Au$_{4}$AgGa (space group Cmmm) by r²SCAN+rVV10 -> unit cell volume (Z = 2) 203.4 Å³
W$_{3}$CrO$_{12}$ (space group P4) by DFT (PBEsol) -> conventional cell volume (16 atoms) 209.9 Å³
tetragonal ruthenium sesquisilicide (space group P$\bar{4}$c2) by DFT (r2SCAN) -> conventional cell volume 274.8 Å³, number of formula units Z 4
NbRe (space group Cmmm) by DFT (PBEsol) -> unit cell volume (Z = 2) 63.76 Å³
MgCdHg2Te4 (space group I-4m2) by DFT (r2SCAN) -> unit cell volume 451.8 Å³, number of formula units Z 2, volume per atom 28.24 Å³
Hf$_{2}$MoCoIr$_{2}$Si$_{3}$ (space group Amm2) by MACE-MPA-0 (machine-learned potential) -> conventional cell volume 265.6 Å³, number of atoms in the cell 18
PH$_{2}$F$_{3}$ (space group P1) by r²SCAN+D4 -> unit-cell volume (Z = 3) 211.9 Å³
Zn$_{2}$AlInN$_{2}$O$_{2}$ (space group Pc) by DFT (PBEsol) -> cell volume V 197.6 Å³, number of atoms in the cell 16, volume per atom 12.35 Å³
Ga$_{2}$NSb (space group P3m1) by DFT (PBEsol) -> volume of the conventional unit cell (4 atoms) 74.99 Å³
Ta2NbN3 (space group P-6) by DFT (PBEsol) -> unit cell volume (Z = 1) 67.50 Å³
4H-ZnS (space group P63mc) by PET-MAD-S 1.6+D3(BJ) (machine-learned potential) -> volume of the conventional unit cell (Z = 4) 154.3 Å³, volume per atom 19.28 Å³
VTe$_{4}$ (space group P4/mcc) by r²SCAN+rVV10 -> unit cell volume 295.0 Å³, number of atoms in the cell 10
GeNiSi (space group F$\bar{4}$3m) by PET-OMat-S (machine-learned potential) -> volume of the unit cell (12 atoms) 174.1 Å³, volume per atom 14.51 Å³
CrB-type scandium monosilicide (space group Cmcm) by PET-OMAD-S (machine-learned potential) -> volume of the unit cell 141.0 Å³, number of formula units Z 4
bcc tantalum metal by DFT (r2SCAN) -> volume of the conventional unit cell 36.34 Å³, number of atoms in the cell 2
ordered HgS$_{0.5}$Se$_{0.5}$ (space group P3m1) by PBE+D3(BJ) -> unit-cell volume (12 atoms) 335.6 Å³
Mg$_{3}$Ni$_{2}$PdGa$_{3}$ (space group P$\bar{6}$) by DFT (r2SCAN) -> cell volume (9 atoms) 134.4 Å³
MgZrAu$_{2}$Zn$_{2}$ (space group P$\bar{3}$m1) by DFT (r2SCAN) -> conventional cell volume 105.5 Å³, number of formula units Z 1
La$_{4}$Ag$_{3}$Cu (space group P4/mmm) by DFT (r2SCAN) -> unit cell volume 214.5 Å³, number of atoms in the cell 8, volume per atom 26.82 Å³
NaCu$_{3}$O$_{2}$ (space group P2) by DFT (PBEsol) -> cell volume V 169.6 Å³, number of formula units Z 2
ScAgO$_{2}$ (space group P6$_{3}$/mmc) by DFT (PBEsol) -> volume of the unit cell (Z = 2) 108.3 Å³
HgZn3O4 (space group P-4m2) by BLYP -> unit-cell volume 113.0 Å³, number of formula units Z 1, volume per atom 14.12 Å³
PbSiS2Se2 (space group #5) by DFT (r2SCAN) -> cell volume (Z = 2) 343.7 Å³, volume per atom 28.64 Å³
Ag$_{3}$Te$_{2}$ (space group P4mm) by AM05 -> conventional cell volume 119.2 Å³, number of atoms in the cell 5, volume per atom 23.84 Å³